Q: What does r²SCAN+rVV10 give for Hf₂Zr₂VMoNi₂ (I4mm, tetragonal) (remark: another spin order may be lower)?
A: The total spin moment is 2.70 μB/formula unit.

Task: estimate the r2SCAN meta-GGA result for Lu₂ZnSe₄ (lutetium zinc selenide) (Fd-3m, cubic).
Answer: total spin moment 0.00 μB/formula unit